DFT results

Q: What does r2SCAN+rVV10 shifted to the HSE06 gap give for Ca3HgBr8 (R-3m)?
A: The refractive index for 589 nm light polarised normal to the c axis is 1.96 and the refractive index along the c axis at 589 nm is 1.92.

Q: What does r2SCAN shifted to the HSE06 gap give for PbY2NpO8 (Cmmm)?
A: The a-axis refractive index at 589 nm is 2.20, the n (E ∥ b, λ = 589 nm) is 2.00 and the refractive index along the c axis at 589 nm is 2.20.

Task: estimate the r2SCAN shifted to the HSE06 gap result for AgSiP (R3m).
Answer: refractive index for 589 nm light polarised normal to the c axis 4.13 and refractive index along the c axis at 589 nm 3.79

Q: What does r2SCAN shifted to the HSE06 gap give for TlZnGaO4 (R3m)?
A: The refractive index for 589 nm light polarised normal to the c axis is 2.28 and the refractive index along the c axis at 589 nm is 2.24.

Q: What does r2SCAN shifted to the HSE06 gap give for SbP2O7 (P2_1)?
A: The refractive index n for 589 nm light polarised at 23° to the c axis is 0.08, the n (E ∥ b, λ = 589 nm) is 0.06 and the index of refraction at 589 nm along a principal axis tilted 42° from a is 1.41.

Task: estimate the r2SCAN shifted to the HSE06 gap result for Ca3Ga2O6 (I4/mmm).
Answer: refractive index for 589 nm light polarised normal to the c axis 1.91 and refractive index along the c axis at 589 nm 1.89

Task: estimate the r2SCAN+U+rVV10 shifted to the HSE06 gap result for CsMgVBr6 (C2).
Answer: refractive index n for 589 nm light polarised at 21° to the c axis 1.81, n (E ∥ b, λ = 589 nm) 1.84 and index of refraction at 589 nm along a principal axis tilted 22° from a 1.85

Task: estimate the r2SCAN+U shifted to the HSE06 gap result for CaCrO(AsO4) (P2_12_12_1).
Answer: a-axis refractive index at 589 nm 1.97, n (E ∥ b, λ = 589 nm) 1.85 and refractive index along the c axis at 589 nm 1.90

Task: estimate the r2SCAN+U+rVV10 shifted to the HSE06 gap result for KAgCoBr4 (I-4).
Answer: refractive index for 589 nm light polarised normal to the c axis 1.87 and refractive index along the c axis at 589 nm 1.76

Q: What does r2SCAN+rVV10 shifted to the HSE06 gap give for Ag2MgSiTe4 (I-42m)?
A: The refractive index for 589 nm light polarised normal to the c axis is 3.12 and the refractive index along the c axis at 589 nm is 3.46.

Q: What does r2SCAN+rVV10 shifted to the HSE06 gap give for C5H6N2O4 (P-1)?
A: The index of refraction at 589 nm along a principal axis tilted 31° from a is 1.45, the refractive index for 589 nm light polarised at an angle of 14° to the b-axis is 1.71 and the refractive index n for 589 nm light polarised at 39° to the c axis is 1.82.

Task: estimate the r2SCAN shifted to the HSE06 gap result for FrClF4 (C2/c).
Answer: refractive index n for 589 nm light polarised at 9° to the c axis 1.51, n (E ∥ b, λ = 589 nm) 1.65 and n(589 nm) nearly ⊥ bc 1.74

Task: estimate the r2SCAN+rVV10 shifted to the HSE06 gap result for Cs2PdAt2Cl4 (I4/mmm).
Answer: refractive index for 589 nm light polarised normal to the c axis 2.30 and refractive index along the c axis at 589 nm 3.60

Task: estimate the r2SCAN+rVV10 shifted to the HSE06 gap result for HgZn2Se3 (Cc).
Answer: refractive index n for 589 nm light polarised at 18° to the c axis 2.89, n (E ∥ b, λ = 589 nm) 2.93 and index of refraction at 589 nm along a principal axis tilted 37° from a 2.95

Task: estimate the r2SCAN shifted to the HSE06 gap result for SrNb2O6 (C2/m).
Answer: n (E ∥ b, λ = 589 nm) 1.97, refractive index n for 589 nm light polarised at 5° to the c axis 1.97 and n(589 nm) nearly ⊥ bc 2.11

Task: estimate the r2SCAN+rVV10 shifted to the HSE06 gap result for Tl2LaP2S7 (C2/m).
Answer: index of refraction at 589 nm along a principal axis tilted 15° from a 2.45, n (E ∥ b, λ = 589 nm) 2.57 and refractive index n for 589 nm light polarised at 33° to the c axis 2.60

Q: What does r2SCAN+U shifted to the HSE06 gap give for Ba2CoSbO6 (I4/mmm)?
A: The refractive index for 589 nm light polarised normal to the c axis is 2.18 and the refractive index along the c axis at 589 nm is 2.54.

Task: estimate the r2SCAN shifted to the HSE06 gap result for Fr3(HSeO4)(SeO4) (Cm).
Answer: refractive index n for 589 nm light polarised normal to (001) 1.65, n (E ∥ b, λ = 589 nm) 1.67 and a-axis refractive index at 589 nm 1.69

Q: What does r2SCAN shifted to the HSE06 gap give for SrMn2P2 (I4/mmm)?
A: The refractive index for 589 nm light polarised normal to the c axis is 3.65 and the refractive index along the c axis at 589 nm is 3.63.

Task: estimate the r2SCAN+rVV10 shifted to the HSE06 gap result for In2Te2Se (Cc).
Answer: n (E ∥ b, λ = 589 nm) 3.31, refractive index n for 589 nm light polarised at 9° to the c axis 3.35 and n(589 nm) nearly ⊥ bc 3.38

Task: estimate the r2SCAN shifted to the HSE06 gap result for Ca3TaN3 (Cmcm).
Answer: a-axis refractive index at 589 nm 2.66, n (E ∥ b, λ = 589 nm) 2.62 and refractive index along the c axis at 589 nm 1.13

Task: estimate the r2SCAN+rVV10 shifted to the HSE06 gap result for C4H8Cl2NpO3 (C2/c).
Answer: refractive index at 589 nm normal to the bc plane 1.74, n (E ∥ b, λ = 589 nm) 1.79 and refractive index along the c axis at 589 nm 1.81

Q: What does r2SCAN shifted to the HSE06 gap give for KMoO3F (P2_1/m)?
A: The refractive index n for 589 nm light polarised at 5° to the c axis is 1.83, the n (E ∥ b, λ = 589 nm) is 1.88 and the n(589 nm) nearly ⊥ bc is 1.99.

Q: What does r2SCAN+rVV10 shifted to the HSE06 gap give for RbYPuCl6 (P-31c)?
A: The refractive index for 589 nm light polarised normal to the c axis is 1.53 and the refractive index along the c axis at 589 nm is 1.67.

Q: What does r2SCAN+rVV10 shifted to the HSE06 gap give for PdGeS3 (C2/m)?
A: The index of refraction at 589 nm along a principal axis tilted 5° from a is 2.62, the refractive index at 589 nm for light polarized nearly perpendicular to the ab plane is 3.10 and the n (E ∥ b, λ = 589 nm) is 3.17.

Task: estimate the r2SCAN+rVV10 shifted to the HSE06 gap result for Tl4Ce3NpS8 (R-3m).
Answer: refractive index for 589 nm light polarised normal to the c axis 2.62 and refractive index along the c axis at 589 nm 2.54

Task: estimate the r2SCAN shifted to the HSE06 gap result for AgCuGa2O4 (P-6m2).
Answer: refractive index for 589 nm light polarised normal to the c axis 2.30 and refractive index along the c axis at 589 nm 2.12

Task: estimate the r2SCAN shifted to the HSE06 gap + spin-orbit coupling result for Bi14MoO24 (P1).
Answer: refractive index for 589 nm light polarised at an angle of 15° to the b-axis 2.43, index of refraction at 589 nm along a principal axis tilted 6° from a 2.43 and refractive index n for 589 nm light polarised at 22° to the c axis 2.45

Task: estimate the r2SCAN+U shifted to the HSE06 gap result for NiCo3(PO4)4 (Pm).
Answer: n (E ∥ b, λ = 589 nm) 2.10, n(589 nm) nearly ⊥ bc 2.49 and refractive index n for 589 nm light polarised at 8° to the c axis 2.85

Task: estimate the r2SCAN shifted to the HSE06 gap result for CaOsF6 (R-3).
Answer: refractive index for 589 nm light polarised normal to the c axis 1.55 and refractive index along the c axis at 589 nm 1.59

Q: What does r2SCAN+rVV10 shifted to the HSE06 gap give for C7H4O2ClF (P-1)?
A: The index of refraction at 589 nm along a principal axis tilted 28° from a is 1.51, the refractive index n for 589 nm light polarised at 38° to the c axis is 1.95 and the refractive index for 589 nm light polarised at an angle of 14° to the b-axis is 2.06.

Q: What does r2SCAN shifted to the HSE06 gap give for Ba2Ag8S7 (Pmn2_1)?
A: The a-axis refractive index at 589 nm is 2.85, the n (E ∥ b, λ = 589 nm) is 3.07 and the refractive index along the c axis at 589 nm is 3.07.